First-principles data

MoSTe (Cm) by rVV10 → unit cell volume (18 atoms) 410.9 Å³, volume per atom 22.83 Å³
Hf-V-Co compound Hf2VCo (P4/mmm) by GGA-PBEsol → unit cell volume 63.73 Å³, number of atoms in the cell 4
barium platinum silicide (BaPtSi3) (I4mm) by HSE → unit cell volume (10 atoms) 194.5 Å³, volume per atom 19.45 Å³
In3Ga3SbAs5 (Pmm2) by PET-OMAD-S (machine-learned potential) → unit cell volume (12 atoms) 316.5 Å³, volume per atom 26.37 Å³
In3N2As (Cm) by HSE12 → unit cell volume 225.4 Å³, number of atoms in the cell 12
Sr-Ca compound Sr4Ca (R-3m) by r²SCAN → unit cell volume (hexagonal axes) 812.6 Å³, number of formula units Z 3
K6Cu6AlF21 (R-3) by r²SCAN → unit cell volume (hexagonal axes) 1333 Å³, number of atoms in the cell 102
In4Te3 (R-3m) by r2SCAN+SOC → unit cell volume (hexagonal axes) 645.2 Å³, number of atoms in the cell 21
Si (P4_32_12) by r²SCAN → unit cell volume (12 atoms) 221.1 Å³
Sc2MgSb2Te (Immm) by r²SCAN → unit cell volume (12 atoms) 312.6 Å³
Al2GaP2As (Imm2) by r²SCAN → unit cell volume 254.2 Å³, number of formula units Z 2
iron nickel boride (FeNiB2) (Amm2) by GGA-PBEsol → unit cell volume 62.01 Å³, number of atoms in the cell 8
ordered Zr0.5Hf0.5N (R-3m) by SCAN+rVV10 → unit cell volume (hexagonal axes, 12 atoms) 139.9 Å³
bismuth niobium oxide (Bi6NbO12) (R-3) by r²SCAN → unit cell volume (hexagonal axes, 57 atoms) 872.7 Å³
Sr-Pt-Ga compound SrPtGa3 (I4mm) by AM05 → unit cell volume (10 atoms) 201.4 Å³
Mn2GeS4 (Pnma) by r²SCAN → unit cell volume 566.7 Å³, number of formula units Z 4, volume per atom 20.24 Å³
Cs3BrCl2 (P-3m1) by PET-OMAD-S (machine-learned potential) → unit cell volume (Z = 1) 210.8 Å³
TaV4 (I4/m) by PET-MAD-S 1.6 (machine-learned potential) → unit cell volume 146.2 Å³, number of formula units Z 2, volume per atom 14.62 Å³
strontium lead oxide (Sr3PbO4) (R3m) by HSEsol → unit cell volume (hexagonal axes, 24 atoms) 405.1 Å³
cesium gadolinium manganese selenide (CsGdMnSe3) (Cmcm) by r2SCAN+rVV10 → unit cell volume (24 atoms) 735.4 Å³
CsMg4PAs2 (P4/mmm) by r2SCAN+D3(BJ) → unit cell volume 205.3 Å³, number of atoms in the cell 8
Cs3Li2NpBr9 (P-3m1) by r2SCAN+U → unit cell volume (Z = 1) 525.6 Å³
AsSCl (P2_1/m) by HSE06+D3(BJ) → unit cell volume 135.5 Å³, number of atoms in the cell 6
tantalum selenide (Ta2Se3) (C2/m) by r2SCAN+rVV10 → unit cell volume (20 atoms) 444.6 Å³, volume per atom 22.23 Å³